Calculated properties

* Mg6In2Al [P-62m]: DFT (r2SCAN) ωp 6.24 eV, Fermi velocity vF (rms) 9.69 ×10⁵ m/s, resistivity–mean free path product (ρλ) 13.3 ×10⁻¹⁶ Ω m², lowest Drude plasma frequency 5.65 eV, plasma frequency along the direction where it is highest 7.27 eV, resistivity × MFP along the best axis 10.2 ×10⁻¹⁶ Ω m²
* Ba2 Ga6 Ni1 Ru1 [R-3m]: DFT (r2SCAN) ωp 2.03 eV, Fermi velocity vF (rms) 3.55 ×10⁵ m/s, resistivity–mean free path product (ρλ) 44.0 ×10⁻¹⁶ Ω m², lowest Drude plasma frequency 1.72 eV, plasma frequency along the direction where it is highest 2.17 eV, resistivity × MFP along the best axis 37.9 ×10⁻¹⁶ Ω m²
* Ni2 Pd1 Ta1 [I4/mmm]: DFT (r2SCAN) ωp 4.49 eV, Fermi velocity vF (rms) 5.36 ×10⁵ m/s, resistivity–mean free path product (ρλ) 13.9 ×10⁻¹⁶ Ω m², lowest Drude plasma frequency 4.14 eV, plasma frequency along the direction where it is highest 4.66 eV, resistivity × MFP along the best axis 13.1 ×10⁻¹⁶ Ω m²
* Hf1 Nb1 Sn1 [I4/mmm]: DFT (r2SCAN) ωp 3.77 eV, Fermi velocity vF (rms) 5.31 ×10⁵ m/s, resistivity–mean free path product (ρλ) 18.8 ×10⁻¹⁶ Ω m², lowest Drude plasma frequency 3.62 eV, plasma frequency along the direction where it is highest 3.85 eV, resistivity × MFP along the best axis 18.4 ×10⁻¹⁶ Ω m²